Calculated properties

Crystal & Symmetry & Method & Calculated direct band gap [eV] & Bandgap calculated with spin–orbit coupling (SOC) [eV] \\
\hline
H3 La2 O9 P3 & Pnma, no. 62 & HSE & 7.30 & 7.24 \\